formula	space group	functional	result
TaRuCu₄	F-43m, #216	HSE06	unit-cell volume (24 atoms) 304.3 Å³
SnO₂	C222₁, #20	PET-OMAD-S (machine-learned potential)	volume of the unit cell 534.3 Å³; number of formula units Z 8